Computed values

- TaNb3Ru2Si4 in Cm: r2SCAN meta-GGA average nearest-neighbor distance at the 4-coordinate Ru site 2.332 angstrom